Ga3 In1 S6 (No. 1) by PET-OMat-S+D3(BJ) (machine-learned potential) → unit cell volume 222.5 Å³, number of formula units Z 1
Mn2 O4 Si1 (No. 31) by r2SCAN → unit cell volume 191.4 Å³, number of formula units Z 2, volume per atom 13.67 Å³
Ca4 Se1 Sn2 Te7 (No. 6) by LDA → unit cell volume 419.5 Å³, number of formula units Z 1, volume per atom 29.97 Å³
Ag5 Zn1 (No. 187) by mBEEF → unit cell volume 101.9 Å³, number of atoms in the cell 6, volume per atom 16.98 Å³
Al1 Hf1 Rh4 Zn2 (No. 123) by TM → unit cell volume 112.3 Å³, number of atoms in the cell 8
wurtzite LiF by WC → unit cell volume 41.81 Å³, number of atoms in the cell 4
Cd6 Hg1 Se1 Te6 (No. 8) by PET-OMAD-S (machine-learned potential) → unit cell volume 934.1 Å³, number of formula units Z 2
P2 Pb1 Pd7 (No. 139) by PBEsol → unit cell volume 310.6 Å³, number of formula units Z 2, volume per atom 15.53 Å³
MgPtBi (F-43m) by r2SCAN → unit cell volume 270.1 Å³, number of formula units Z 4
Cu2 Fe3 Ir3 (No. 65) by HSE06 (remark: doubtful) → unit cell volume 211.2 Å³, number of atoms in the cell 16, volume per atom 13.20 Å³
Y3 Zn2 Zr1 (No. 123) by r2SCAN → unit cell volume 146.6 Å³, number of formula units Z 1, volume per atom 24.44 Å³
Ga13 N2 (No. 166) by r2SCAN+SOC → unit cell volume (hexagonal axes, 45 atoms) 862.5 Å³, volume per atom 19.17 Å³